Calculated properties

| Compound | Symmetry | Theory | Result |
|---|---|---|---|
| SnNi2Tb2 | Immm | r²SCAN | cell volume V 198.3 Å³; number of atoms in the cell 10 |
| Be2Li3NaS4 | Cm | HSE06 | cell volume V 313.4 Å³; number of formula units Z 2; volume per atom 15.67 Å³ |
| NaRu2P2 | I4/mmm | r²SCAN | cell volume V 155.0 Å³; number of atoms in the cell 10 |
| Pd4YSr3 | Cm | r²SCAN | cell volume V 413.6 Å³; number of atoms in the cell 16 |
| Fe2Co3Ag3 | P4mm | PET-OMat-S (machine-learned potential) | cell volume V (Z = 1) 111.3 Å³ |
| orthorhombic zinc monoantimonide | Pbca | r2SCAN+rVV10 | cell volume V (16 atoms) 402.9 Å³; volume per atom 25.18 Å³ |
| ScO2 (scandium dioxide) | C2/m | r²SCAN | cell volume V 126.5 Å³; number of atoms in the cell 12 |
| As2O3 | P2/c | r2SCAN+D4 | cell volume V 281.6 Å³; number of formula units Z 4 |
| Zr7Hf | Immm | r²SCAN | cell volume V 369.4 Å³; number of formula units Z 2 |
| TaRuPb2O6 | P4/mmm | MACE-MPA-0 (machine-learned potential) | cell volume V (Z = 1) 134.5 Å³ |
| BeHgZnTe3 | Imm2 | r²SCAN | cell volume V 343.1 Å³; number of formula units Z 2; volume per atom 28.59 Å³ |
| CaWO4 (calcium tungsten oxide) | I41/a | PBE | cell volume V (Z = 4) 322.1 Å³; volume per atom 13.42 Å³ |